Ca2Pd4ZnSi3 (calcium palladium zinc silicide) (P-4m2, no. 115) | r2SCAN | width of hyperbolic range: 0.00 eV | mean interband ε2 from 800 to 2500 nm: 37
V3CP (Pnma, no. 62) | r2SCAN | width of hyperbolic range: 0.00 eV | mean interband ε2 from 800 to 2500 nm: 54
1T-RhTe2 (P-3m1) | r2SCAN+rVV10 | width of hyperbolic range: 0.00 eV | mean interband ε2 from 800 to 2500 nm: 21
MoRhP (molybdenum rhodium phosphide) (P-62m, no. 189) | r2SCAN | width of hyperbolic range: 0.00 eV | mean interband ε2 from 800 to 2500 nm: 38
LuAlB4 (lutetium aluminum boride) (Pbam, no. 55) | r2SCAN | width of hyperbolic range: 0.07 eV | mean interband ε2 from 800 to 2500 nm: 32
Lu2In intermetallic (P63/mmc, no. 194) | r2SCAN | width of hyperbolic range: 0.00 eV | mean interband ε2 from 800 to 2500 nm: 25
FePt2Ag intermetallic (R-3m, no. 166) | r2SCAN | width of hyperbolic range: 0.00 eV | mean interband ε2 from 800 to 2500 nm: 31
Nb5Ag intermetallic (Cmmm, no. 65) | r2SCAN | width of hyperbolic range: 0.00 eV | mean interband ε2 from 800 to 2500 nm: 62
Sr2Ir3PdSn4 (P-4m2) | r2SCAN | width of hyperbolic range: 0.00 eV | mean interband ε2 from 800 to 2500 nm: 41
Ba5Se4Br (Immm, no. 71) | r2SCAN+rVV10 | width of hyperbolic range: 0.00 eV | mean interband ε2 from 800 to 2500 nm: 0.16
Sr3Ga11 (Immm) | r2SCAN | width of hyperbolic range: 0.00 eV | mean interband ε2 from 800 to 2500 nm: 45
Sr2Au3Sn6 intermetallic (P-62m, no. 189) | r2SCAN | width of hyperbolic range: 0.00 eV | mean interband ε2 from 800 to 2500 nm: 41
Sr4Rh9Ga5 intermetallic (R-3m, no. 166) | r2SCAN | width of hyperbolic range: 0.00 eV | mean interband ε2 from 800 to 2500 nm: 43
Sr2Au3Ga4Al intermetallic (P-4m2, no. 115) | r2SCAN | width of hyperbolic range: 0.00 eV | mean interband ε2 from 800 to 2500 nm: 33
Sc4Ir5Al intermetallic (P4/mmm, no. 123) | r2SCAN | width of hyperbolic range: 0.00 eV | mean interband ε2 from 800 to 2500 nm: 56
Hf2Ag3In2 (C2/m) | r2SCAN | width of hyperbolic range: 0.00 eV | mean interband ε2 from 800 to 2500 nm: 38